Formula & Space group & Functional & E_f [eV/atom] \\
\hline
ScMgCo4 & F-43m, No. 216 & DFT (r2SCAN) & -0.16 \\
CsGdSnS4 & P2_1, No. 4 & r2SCAN+rVV10 & -1.45 \\
Y2CI2 & R-3m, No. 166 & rev-vdW-DF2 & -1.07 \\
BaHfN2 & P4/nmm, No. 129 & DFT (r2SCAN) & -1.58 \\
ThCr2Si2-type BaCu2S2 & - & DFT (r2SCAN) & -1.13 \\
Y2Mg5Pt5Sn3 & P3m1, No. 156 & DFT (PBE) & -0.78 \\
Sc7Os2Te2 & Imm2 & DFT (r2SCAN) & -0.73 \\
WSe4 & Cm, No. 8 & r2SCAN+D4 & -0.32 \\
potassium hexafluoroniobate(V) (KNbF6) & Fm-3m, No. 225 & DFT (r2SCAN) & -3.39 \\
HfPd2In & Fm-3m, No. 225 & DFT (LDA) & -0.75 \\
Hg24Pb17Se11 & Amm2, No. 38 & DFT (r2SCAN) & -0.26 \\
Sr5Mg6Hg4P10 & C2/m, No. 12 & DFT (r2SCAN) & -0.90 \\